Computed values

## CsRbAu2I6 (I-4m2), element: Rb
PBEsol, harmonic, at constant volume results
constant-volume heat capacity at 298 K (PBEsol, harmonic approximation): 246 J/(mol K)